At the r²SCAN level, NaBaAs [P6_3/mmc, no. 194] (remark: doubtful: the gap is so narrow that the bands may be inverted) shows a CBM effective mass of 0.12 m0.
At the r²SCAN level, FeBi2F8 [C2/m, no. 12] shows a CBM effective mass of 1.33 m0.
At the HLE17 level, CdSbO2F [P2_1/m, no. 11] shows a CBM effective mass of 1.19 m0.
According to LDA, Ca2SnTe3 [Immm, no. 71] has a CBM effective mass of 0.12 m0.
According to r2SCAN+rVV10, ReNCl4 [I4, no. 79] has a CBM effective mass of 2.00 m0.
At the r²SCAN level, AgIr(SO4)2 [C2/m, no. 12] shows a CBM effective mass of 1.90 m0.
At the r2SCAN+rVV10 level, SiSeS [Cmmm, no. 65] shows a CBM effective mass of 0.34 m0.
According to r²SCAN, RbHgPd2F8 [P-1, no. 2] has a CBM effective mass of 10.00 m0.
According to r²SCAN, Mg(HSeO3)2 [P2_1/c, no. 14] has a CBM effective mass of 2.00 m0.
According to r2SCAN+rVV10, C10H10O6 [C2/c, no. 15] has a CBM effective mass of 7.40 m0.
According to r²SCAN, double perovskite Ca2LaRuO6 has a CBM effective mass of 5.00 m0.
According to r2SCAN+rVV10, C8H10ClNO3 [P-1] has a CBM effective mass of 6.60 m0.
At the r²SCAN level, La2Zr2O7 [Cmc2_1, no. 36] shows a CBM effective mass of 1.60 m0.
According to r2SCAN+rVV10, C12H12N4 [P2_1/c, no. 14] has a CBM effective mass of 3.50 m0.
According to LDA, CdTiTeO6 [P312, no. 149] has a CBM effective mass of 0.47 m0.
According to rVV10, C4F6 [R-3m, no. 166] (remark: doubtful) has a CBM effective mass of 6.82 m0.
At the r²SCAN level, FeAl2 [Fddd, no. 70] shows a CBM effective mass of 0.69 m0.
According to r2SCAN+rVV10, SmAsTe [Pnma, no. 62] has a CBM effective mass of 0.20 m0.
At the HISS level, In5GaAs2P4 [C2, no. 5] shows a CBM effective mass of 0.09 m0.
According to r2SCAN+rVV10, C11H11F5O3S [P-1, no. 2] has a CBM effective mass of 20.00 m0.
According to r²SCAN, TlGdMo2O8 [P-3m1, no. 164] has a CBM effective mass of 1.60 m0.
According to r2SCAN+rVV10, AgRe2O8 [P-1, no. 2] has a CBM effective mass of 15.00 m0.
At the r2SCAN+rVV10 level, LaBiS3 [P21/m] shows a CBM effective mass of 1.10 m0.
At the r2SCAN+rVV10 level, Rb2TaCl4F2 [C2/m, no. 12] shows a CBM effective mass of 13.00 m0.